Computed values

Crystal	Space group	Theory	Result
FeBrCl2	C2/m	r2SCAN+rVV10	volume of the unit cell (16 atoms) 389.4 Å³
orthorhombic ordered BaHf0.5Ti0.5RhSb2	C222	HSE	volume of the unit cell 529.4 Å³; number of atoms in the cell 20